formula & symmetry & case & functional & result \\
\hline
Ca2MgO3 & P-3m1 & Co on Mg's site & r2SCAN with HSE06 band edges & transition level ε(1+/2+) measured from the VBM 0.77 eV; transition level ε(1+/2+) measured down from the CBM 4.96 eV; transition level ε(0/1+) measured from the VBM 1.63 eV; transition level ε(0/1+) measured down from the CBM 4.10 eV; transition level ε(1-/0) measured from the VBM 3.90 eV; transition level ε(1-/0) measured down from the CBM 1.83 eV \\
Ga1 N1 & - & N-Ge pair (N$_\text{i}$–Ge$_\text{Ga}$) & r2SCAN & transition level ε(1+/2+) measured from the VBM 0.65 eV; transition level ε(0/1+) measured from the VBM 1.28 eV \\